DFT results

indium gallium aluminum selenide In<sub>2</sub>GaAlSe<sub>4</sub> [C2] by DFT (r2SCAN) -> cell volume 448.7 Å³, number of formula units Z 2
sinoite (disilicon dinitride oxide) by DFT (PBE) -> cell volume (Z = 4) 243.7 Å³
Hf6ZnBi2 [P-62m] by DFT-LDA -> cell volume (Z = 1) 186.7 Å³
gallium aluminum oxide GaAlO<sub>3</sub> [R32] by DFT (PBE) -> cell volume (hexagonal axes) 282.9 Å³, number of atoms in the cell 30, volume per atom 9.428 Å³